DFT results

1. Ga8P7Sb in F-43m: r2SCAN frequency of the highest optical mode at Γ in the computed cell 359.9 cm^-1, energy relative to the composition-weighted average of GaP and GaSb in their F-43m forms 42.62 meV/atom
2. MnPtF6 in R-3, +2% uniaxial strain along [11-20]: HSE06 frequency of the highest optical mode at Γ in the computed cell 643.9 cm^-1, maximum atom-resolved spin moment 4.434 μB